formula & symmetry & functional & total spin moment per formula unit [μB] \\
\hline
LaNi & Cmcm, orthorhombic & DFT-r2SCAN & 0.00 \\